Calculated properties

Within r2SCAN, orthorhombic Hf2Ir3Ti in Immm, orthorhombic is found to have an ω_p of 3.77 eV, an rms band velocity at the Fermi level of 5.08 ×10⁵ m/s, a ρ·λ of 18.9 ×10⁻¹⁶ Ω m², a minimum plasma frequency of 2.58 eV, an ω_p,max of 4.28 eV and a product of bulk resistivity and mean free path (ρ_0λ) along the optimal axis of 15.1 ×10⁻¹⁶ Ω m².
Antisite Tm on the Ac sublattice in trigonal AcO6TmW in P312, trigonal (defect formation energy minimized over growth conditions) was studied in r2SCAN with HSE06 band edges, where its energy of formation for net charge +1 with the electron chemical potential at the VBM equals 0.49 eV and its energy of formation for net charge 0 with the electron chemical potential at the VBM equals 1.59 eV.